Simulation summary

With DFT (r2SCAN), we obtain for TiW3Si2 (P3212) a density of 12.49 g/cm³, a decomposition energy (negative if stable) of 32 meV per atom, a cohesive energy E_c of 6.66 eV atom⁻¹ and a DOS at E_F of 0.60 per eV per atom.